formula & space group & case & theory & remark & result \\
\hline
211 MAX phase Ta$_{2}$AlC & - & -3% biaxial strain parallel to (11-20) & LDA & - & density of states within about 0.2 eV of the Fermi level 0.307 states/eV per atom \\
Ti2WNi & Fm-3m & +1.5% uniaxial strain along [001] & HSE06 & - & density of states within about 0.2 eV of the Fermi level 0.310 states/eV per atom; mean Fermi velocity 3.848 10⁵ m/s; energy relative to the unstrained cell 2.427 meV/atom; uniaxial stress, positive in tension 3.659 GPa \\
CaRhH6 & R-3m & - & r2SCAN & - & density of states within about 0.2 eV of the Fermi level 0.155 states/eV per atom \\
Mg$_{4}$CuGa & I422, tetragonal & at a pressure of 2 GPa & PBEsol & - & density of states within about 0.2 eV of the Fermi level 0.373 states/eV per atom \\
Fe$_{5}$Ga$_{2}$Ge & I4/mmm, tetragonal & - & PBEsol & - & density of states within about 0.2 eV of the Fermi level 0.840 states/eV per atom; spin polarisation near the Fermi level 45.74 %; largest spin moment on one atom 2.219 μB \\
PtNi7 & P-6m2 & +2.4% biaxial strain in the (0001) plane & HSE06 & doubtful: the cells may be in different spin or electronic states, so their differences needn't come from the stated change & density of states within about 0.2 eV of the Fermi level 0.449 states/eV per atom; spin polarisation near the Fermi level -57.91 %; largest spin moment on one atom 1.066 μB \\
ScTi$_{5}$ & P-62m, hexagonal & at the lattice parameters of ScZr$_{5}$ & PBEsol & - & density of states within about 0.2 eV of the Fermi level 1.641 states/eV per atom \\
ErAu2In & Fm-3m & (110) surface, 4.9 Å film & PBEsol & - & density of states within about 0.2 eV of the Fermi level 2.088 states/eV per atom; spin polarisation near the Fermi level -82.26 %; largest spin moment on one atom 2.400 μB \\
Ti6AuPd & Pm-3 & - & rev-vdW-DF2 & - & density of states within about 0.2 eV of the Fermi level 1.216 states/eV per atom \\
TiNbAu & P4/nmm, tetragonal & +1.6% strain applied along the [100] axis & PBEsol & - & density of states within about 0.2 eV of the Fermi level 0.908 states/eV per atom; energy relative to the unstrained cell 1.569 meV/atom; uniaxial stress, positive in tension 2.039 GPa \\
ordered Ga$_{0.25}$In$_{0.75}$As & P-3m1, trigonal & - & HSE06 & - & density of states within about 0.2 eV of the Fermi level 0.304 states/eV per atom \\
InGaNSb & R3m, rhombohedral & - & HSE06 & doubtful: this method may have relaxed the cell to another structure than the given one & density of states within about 0.2 eV of the Fermi level 0.202 states/eV per atom \\
Al4Se3S2 & C2/m & - & r2SCAN-L & - & density of states within about 0.2 eV of the Fermi level 0.232 states/eV per atom \\
ZrSeTe & C2/m, monoclinic & +1.6% axial strain along [100] at fixed cross-section & r2SCAN+rVV10 & - & density of states within about 0.2 eV of the Fermi level 0.082 states/eV per atom; energy relative to the unstrained cell 0.780 meV/atom; uniaxial stress, positive in tension 0.518 GPa \\
NiCo$_{4}$Ge$_{2}$ & R-3m, rhombohedral & - & HISS & - & density of states within about 0.2 eV of the Fermi level 0.290 states/eV per atom; spin polarisation near the Fermi level -19.87 %; largest spin moment on one atom 1.843 μB \\
BaIrO$_{3}$ & P6$_{3}$mc, hexagonal & (10-10) surface, film thickness 19.8 Å & r2SCAN & - & density of states within about 0.2 eV of the Fermi level 0.471 states/eV per atom \\